Calculations on Y₄O₄IBr₃ in I4mm with rev-vdW-DF2 yield a conventional cell volume (24 atoms) of 511.6 Å³ and a volume per atom of 21.32 Å³.